Computed values

crystal; symmetry; method; result
Ti2FeCo; P4/mmm; PBEsol; "cell volume 50.05 Å³; number of formula units Z 1"
LaCl2F; I4/m; r2SCAN+rVV10; "cell volume 779.8 Å³; number of atoms in the cell 32; volume per atom 24.37 Å³"
Zr4SiTe2; I4/mcm; r2SCAN; "cell volume 628.3 Å³; number of atoms in the cell 28"
L12 TiZn3; -; r2SCAN; cell volume (4 atoms) 58.32 Å³
Ti3Ta7; C2/m; PET-MAD-S 1.6 (machine-learned potential); "cell volume 355.3 Å³; number of formula units Z 2; volume per atom 17.76 Å³"
CaPd4In2Sn; R-3m; r2SCAN; "cell volume (hexagonal axes) 442.8 Å³; number of atoms in the cell 24"
ordered Ba0.5Sr0.5WO4; I-4m2; WC; cell volume (24 atoms) 433.0 Å³
LuScGe2; Pmmn; r2SCAN; "cell volume 160.2 Å³; number of formula units Z 2"
CoNi; P-3m1; r2SCAN; "cell volume 63.72 Å³; number of atoms in the cell 6"
Ag2CdSiTe2Se2; C2; HSE06+D3; "cell volume 433.1 Å³; number of atoms in the cell 16"
BeAl2SeS3; Pnma; r2SCANh; "cell volume 551.3 Å³; number of atoms in the cell 28"
FrIrF6; R-3; r2SCAN+rVV10; cell volume (hexagonal axes, 24 atoms) 417.9 Å³
YNi2; Fd-3m; r2SCAN; "cell volume 361.5 Å³; number of atoms in the cell 24"
M'-yttrium orthotantalate; P2/c; r2SCAN; "cell volume 147.2 Å³; number of atoms in the cell 12"
LuCuZn2Te4; R3m; r2SCAN+rVV10; cell volume (hexagonal axes, 24 atoms) 659.8 Å³
Ti2O3(SO4); Fdd2; r2SCAN; "cell volume (80 atoms) 1438 Å³; volume per atom 17.97 Å³"